Simulation summary

| Compound | Space group | Theory | Result |
|---|---|---|---|
| trigonal MgCd₂Te₃ | P3m1, No. 156 | SevenNet-0 (machine-learned potential) | cell volume (Z = 1) 214.3 Å³ |
| tetragonal CaNiAuSi₂ | I4̄m2, No. 119 | r2SCAN meta-GGA | cell volume 169.5 Å³; number of atoms in the cell 10 |